{"compound": "cubic Mn12Fe17", "space_group": "I-43m", "method": "r²SCAN", "11 component of the elastic stiffness tensor in Voigt notation [GPa]": 238, "12 component of the elastic stiffness tensor in Voigt notation [GPa]": 53.3, "44 component of the elastic stiffness tensor in Voigt notation [GPa]": 46.9}
{"compound": "orthorhombic CuPdRhS4", "space_group": "Imma", "method": "r²SCAN", "theoretical direct gap Eg^dir [eV]": 0.11}
{"compound": "monoclinic TaNiSe2", "space_group": "P2_1/c", "method": "r²SCAN+rVV10", "theoretical Eg^SOC [eV]": 0.00}
{"compound": "PON", "space_group": "P41", "observed": "PON (cristobalite-type, I-42d): bulk modulus = 83 GPa (298 K, nonhydrostatic compression, Birch-Murnaghan fit spanning a subtle transition at 12-20 GPa, synchrotron X-ray diffraction)", "method": "r²SCAN", "bulk modulus B0 [GPa]": 45}
{"compound": "tetragonal Hf2Ga", "space_group": "I4/mcm", "method": "r²SCAN", "bulk modulus B0 [GPa]": 125}
{"compound": "monoclinic Ba4UN4", "space_group": "C2/m", "method": "r²SCAN+rVV10", "Fermi-level DOS including spin-orbit effects [per eV per atom]": 0.31}
{"compound": "C15 TaCo2", "system": "La substituting for Ta (La_Ta), 1 in 8", "method": "PBEsol+DMFT", "largest screened d-shell local moment in the paramagnetic phase [μ_B]": 0.309, "instantaneous d-shell moment (maximum over sites) [μ_B]": 1.508}
{"compound": "hexagonal MgNi3Ga2", "space_group": "P6/mmm", "method": "r²SCAN", "ρλ along the worst axis [×10⁻¹⁶ Ω m²]": 30.4}
{"compound": "trigonal ordered YIn0.5Al0.5N2", "space_group": "P3m1", "method": "r²SCAN", "volume per atom [Å^3/atom]": 15.6}
{"compound": "(11-20) rhombohedral ordered GaP0.4Sb0.6 surface", "space_group": "R3m", "system": "4.1 Å film", "method": "GGA-PBEsol", "surface formation energy [J/m²]": 0.45}
{"compound": "monoclinic AgAlTeS", "space_group": "Cc", "system": "electrons as charge carriers", "method": "r²SCAN with spin–orbit coupling", "S at carrier concentration 1e+18 cm⁻³ and T = 600 K [uV/K]": -370, "S at carrier concentration 1e+19 cm⁻³ and T = 600 K [uV/K]": -184, "S at carrier concentration 1e+20 cm⁻³ and T = 600 K [uV/K]": -64}
{"compound": "orthorhombic Cu7Ag", "space_group": "Pmmm", "method": "r²SCAN", "L* value": 85, "a*": 1, "b* coordinate in CIELAB colour space": 9, "C* (CIELAB color)": 9}
{"compound": "orthorhombic AgTlMnTe2", "space_group": "F222", "system": "at 0.5 GPa", "method": "GGA-PBEsol", "volume per atom [Å^3/atom]": 26.3}
{"compound": "monoclinic La3YSc4O12", "space_group": "Pm", "method": "r²SCAN", "volume per atom [Å^3/atom]": 13.1}
{"compound": "trigonal CsPdO6I", "space_group": "P312", "method": "DFT-LDA", "theoretical minimum direct band gap [eV]": 1.596}
{"compound": "AgZnGaS3", "space_group": "Cm", "method": "r²SCAN", "largest principal value of the r2SCAN BTE lattice thermal conductivity tensor at 300 K [W/(m K)]": 3.73, "average lattice thermal conductivity κL at 300 K without isotope scattering (Boltzmann transport equation, r2SCAN) [W/(m K)]": 3.18, "r2SCAN BTE 4ph share of heat-carrying phonon scattering at T = 300 K [%]": 27.3, "cutoff MFP giving half of the total lattice thermal conductivity at 300 K by the BTE with the r2SCAN meta-GGA [nm]": 94.4, "r2SCAN-BTE κl ∥ a at 300 K [W/(m K)]": 2.72, "κph(300 K) parallel to b from the Peierls–Boltzmann equation at the r²SCAN level [W/(m K)]": 3.73}
{"compound": "orthorhombic Ru5CuGa6", "space_group": "Immm", "method": "r²SCAN", "average QTAIM atomic volume of Ru [Å^3]": 16.4, "average QTAIM atomic volume of Cu [Å^3]": 12.1, "average QTAIM atomic volume of Ga [Å^3]": 11.1}
{"compound": "orthorhombic Ba5Sb4", "space_group": "Cmce", "method": "r²SCAN+rVV10", "percentage lattice strain Δa/a at 1% volume dilatation": 0.37, "axial strain εb (%) at a volume strain of 1%": 0.31, "percentage change in lattice constant c for a volume change of 1%": 0.32}
{"compound": "trigonal Y3Zr2N4", "space_group": "P-3m1", "method": "r²SCAN+rVV10", "interband ε2 at 0.5 eV": 43, "interband ε2 at 0.75 eV": 42, "interband ε2 at 1 eV": 29, "interband ε2 at 1.25 eV": 29, "interband ε2 at 1.5 eV": 18, "interband ε2 at 2 eV": 9.6}
{"compound": "LaMg2ZnP3", "space_group": "P63/mmc", "system": "at 600 K", "method": "r²SCAN", "frequency ω at which the normalized cumulative κL reaches 50% [cm-1]": 62, "frequency ω at which the normalized cumulative κL reaches 90% [cm-1]": 169}
{"compound": "cubic AuCu4Sb", "space_group": "F-43m", "method": "HSEsol", "volume per atom [Å^3/atom]": 14.2}
{"compound": "Ca5Ni6Ge6", "space_group": "Im-3m", "method": "r²SCAN", "L* value": 76, "a*": -2, "b* coordinate in CIELAB colour space": 12, "C* (CIELAB color)": 13}
{"compound": "HfVSn3S10", "space_group": "P3m1", "method": "HSE06+D3(BJ)", "largest local magnetic moment (spin contribution) [μ_B]": 1.196}
{"compound": "monoclinic Ba3B6O11F2", "space_group": "P2_1", "system": "hole-type charge carriers", "method": "r²SCAN with spin–orbit coupling", "remark": "The holes are so heavy that they may hop rather than move in bands, which the calculation assumes", "S at carrier concentration 1e+18 cm⁻³ and T = 300 K [uV/K]": 742, "S at carrier concentration 1e+19 cm⁻³ and T = 300 K [uV/K]": 543, "S at carrier concentration 1e+20 cm⁻³ and T = 300 K [uV/K]": 344, "S at carrier concentration 1e+21 cm⁻³ and T = 300 K [uV/K]": 140}
{"compound": "orthorhombic Sr3Al2N4", "space_group": "Pnna", "system": "at 300 K", "method": "r²SCAN", "lattice thermal conductivity (κl) along [100] [W/(m K)]": 2.8, "b-axis lattice thermal conductivity [W/(m K)]": 5.8, "lattice thermal conductivity along the c axis [W/(m K)]": 2.6}
{"compound": "Zr2GaGe3", "space_group": "Amm2", "method": "r²SCAN", "λ": 0.27, "Σλ_ν/λ for the three lowest phonon branches (ν = 1–3) [%]": 20, "SC transition temperature (Tc) [K]": 0.00, "superconducting critical temperature Tc (anisotropic calculation) [K]": 0.00, "phonon-enhanced Sommerfeld coefficient [mJ/(K² mol of formula units)]": 4.6, "Fermi-level density of states g(EF) summed over spin [per eV per atom]": 0.26}
{"compound": "Sr7W4O19", "space_group": "C2/m", "system": "holes", "method": "r²SCAN with spin–orbit coupling", "remark": "The holes are so heavy that they may hop rather than move in bands, which the calculation assumes", "S at carrier concentration 1e+18 cm⁻³ and T = 300 K [uV/K]": 774, "S at carrier concentration 1e+19 cm⁻³ and T = 300 K [uV/K]": 576, "S at carrier concentration 1e+20 cm⁻³ and T = 300 K [uV/K]": 378, "S at carrier concentration 1e+21 cm⁻³ and T = 300 K [uV/K]": 185}
{"compound": "triclinic SrSi7P10", "space_group": "P1", "system": "S substituting for P (S_P), site 1a at 0.55 0.16 0.91, in the growth that favours it most", "method": "r²SCAN with HSE06 band edges", "defect formation energy at the valence band maximum (q = +1) [eV]": -0.22, "defect formation energy at the valence band maximum (q = 0) [eV]": 1.12, "defect formation energy at the valence band maximum (q = -1) [eV]": 3.17}
{"compound": "monoclinic MgAl2Te2Se2", "space_group": "C2", "method": "r²SCAN+rVV10", "46 component of the elastic stiffness tensor in Voigt notation [GPa]": -0.4}
{"compound": "hexagonal Hf3Zr3NiSb2", "space_group": "P-62m", "method": "r²SCAN", "remark": "metallic, and in good metals electrons carry most of the heat", "bulk modulus divided by modulus of rigidity": 1.65, "compressional wave velocity [km/s]": 4.85, "transverse sound velocity [km/s]": 2.81, "average speed of sound [km/s]": 3.12, "Debye temperature (ΘD) [K]": 337, "minimum phonon thermal conductivity [W/(m K)]": 0.77}
{"compound": "In2CrVO6", "space_group": "R3", "system": "at 600 K", "method": "r²SCAN+U", "Λ_median of heat-carrying phonons [nm]": 30, "median phonon group velocity (heat-carrying modes) [km/s]": 3.3, "κ-weighted median phonon relaxation time [ps]": 7.0}
{"compound": "orthorhombic AgNiF3", "space_group": "Pnma", "method": "r²SCAN+U", "zz component of the Ag electric-field-gradient tensor in its principal axis system [×10²¹ V/m²]": -2.90, "asymmetry parameter of the electric field gradient at Ag": 0.64, "zz component of the Ni electric-field-gradient tensor in its principal axis system [×10²¹ V/m²]": -0.135, "asymmetry parameter of the electric field gradient at Ni": 0.80, "absolute value of eQV_zz/h at the nickel nucleus [MHz]": 0.528, "highest nuclear quadrupole resonance frequency of nickel [MHz]": 0.291}